According to r2SCAN, triclinic Rb2Pb2Si4O11 (P-1) (remark: without LO-TO splitting) has a maximum zone-center phonon frequency (no LO-TO splitting) of 1154 1/cm.

According to PBEsol, CuAlTe2 (I-42d) (remark: without LO-TO splitting) has a maximum zone-center phonon frequency (no LO-TO splitting) of 315 1/cm.